Computed values

At the r2SCAN+U level, Mn₃O₂F₄ in P4₂/mnm shows a unit cell volume of 213.3 Å³ and a number of atoms in the cell of 18.

According to DFT-HSE06, ordered BeZnSe₁.₅Te₀.₅ in R3m has a cell volume (hexagonal axes) of 514.1 Å³ and a number of atoms in the cell of 24.